Calculated properties

## orthorhombic Ta₃Ir₄Cu [Pmmm]
PET-MAD-S 1.6 (machine-learned potential) results
unit cell volume: 122.3 Å³
number of atoms in the cell: 8
volume per atom: 15.29 Å³

## cubic AlP
SCAN results
unit-cell volume: 163.4 Å³
number of atoms in the cell: 8
volume per atom: 20.42 Å³

## cubic Ta₃Zn₃C [Fd3̄m]
r²SCAN results
conventional cell volume (Z = 16): 1586 Å³
volume per atom: 14.16 Å³

## cubic Cu₂CdO₄ [Fd3̄m]
DFT-LDA results
volume of the unit cell: 611.3 Å³
number of formula units Z: 8

## ScNiSn [P-62m]
r²SCAN results
cell volume V: 158.1 Å³
number of atoms in the cell: 9

## 6H-SiC
GGA-PBEsol results
volume of the conventional unit cell (Z = 6): 124.2 Å³
volume per atom: 10.35 Å³

## orthorhombic Ca₂Ru₄Ge₂AsP [Amm2]
HSEsol results
unit cell volume: 337.9 Å³
number of atoms in the cell: 20

## orthorhombic TaRu [Cmmm]
r²SCAN results
unit cell volume (8 atoms): 125.8 Å³
volume per atom: 15.72 Å³

## orthorhombic HfGe₃O₈ [Cmmm]
PET-OMAD-S+D3(BJ) (machine-learned potential) results
volume of the conventional unit cell: 241.2 Å³
number of formula units Z: 2

## monoclinic MoPdS₄ [P2₁/c]
mBEEF results
conventional cell volume: 200.0 Å³
number of atoms in the cell: 12

## BaSr2CaPd [P4/mmm]
AM05 results
unit-cell volume (5 atoms): 212.5 Å³

## trigonal Mg₄SnSiO₈ [P3m1]
r²SCAN results
unit cell volume: 157.0 Å³
number of atoms in the cell: 14

## monoclinic La₂Al₂TeSe₃ [Pm]
GGA-PBEsol results
cell volume: 197.9 Å³
number of atoms in the cell: 8

## Ca2MnTeO6 [P21/c]
HSE results
unit-cell volume (20 atoms): 243.0 Å³
volume per atom: 12.15 Å³

## LiNbO3-type ZnTiO₃ [R3c]
HSE results
conventional cell volume (hexagonal axes): 307.9 Å³
number of formula units Z: 6

## half-Heusler LiCdP [F-43m]
rev-vdW-DF2 results
volume of the conventional unit cell: 226.0 Å³
number of formula units Z: 4

## cubic Co₇Pt [Fm3̄m]
OFR2 results
volume of the conventional unit cell: 355.6 Å³
number of formula units Z: 4

## tetragonal CsCuZrN₂ [P4̄m2]
MACE-MPA-0 (machine-learned potential) results
unit-cell volume (5 atoms): 101.8 Å³

## tetragonal MoZn₂Ga [P4/mmm]
PET-OMat-S (machine-learned potential) results
unit cell volume (4 atoms): 58.98 Å³

## trigonal MgBeZnSe₃ [P3m1]
GGA-PBEsol results
cell volume (Z = 1): 130.0 Å³

## monoclinic YScN₂ [C2/m]
PET-MAD-S 1.6 (machine-learned potential) results
unit cell volume: 209.2 Å³
number of formula units Z: 4

## C15 Au₂Bi
GGA-PBE results
unit cell volume: 527.1 Å³
number of formula units Z: 8

## rhombohedral Zr₂Ru₃Si [R3̄m]
PET-OMat-S (machine-learned potential) results
cell volume (hexagonal axes): 291.8 Å³
number of formula units Z: 3

## trigonal HfSnS₂Te₂ [P3̄m1]
r2SCAN+D3(BJ) results
unit cell volume: 157.9 Å³
number of atoms in the cell: 6

## trigonal Rb₃Sb₂Br₉ [P3̄m1]
LAK results
unit cell volume (14 atoms): 519.1 Å³

## hexagonal Au₂TlSb [P6̄m2]
r²SCAN results
cell volume (Z = 1): 95.88 Å³

## orthorhombic ZrPbS₃Se [Cmc2₁]
rVV10 results
cell volume: 613.3 Å³
number of atoms in the cell: 24
volume per atom: 25.56 Å³

## cubic BaCuGaH₆ [F4̄3m]
PET-OMat-S (machine-learned potential) results
volume of the conventional unit cell (Z = 4): 428.3 Å³

## monoclinic CsKLi₂Sn₂S₄ [Cm]
GGA-PBEsol results
unit cell volume: 537.2 Å³
number of atoms in the cell: 20

## PdSe2 [Pa-3]
MACE-MPA-0 (machine-learned potential) results
unit cell volume: 245.0 Å³
number of atoms in the cell: 12
volume per atom: 20.42 Å³

## orthorhombic SiO₂ [Pccn]
GGA-PBEsol results
unit cell volume (Z = 8): 330.5 Å³
volume per atom: 13.77 Å³

## NiAuTe [P4/nmm]
HISS results
volume of the conventional unit cell: 108.4 Å³
number of atoms in the cell: 6
volume per atom: 18.06 Å³